Simulation summary

ErMo2Al4 in I4/mmm / r2SCAN meta-GGA / hull distance: 3 meV atom⁻¹ / Fermi-level density of states: 0.44 per eV per atom / unenhanced Sommerfeld coefficient γ: 7.21 mJ/(mol K²) / calculated density: 6.51 g/cm³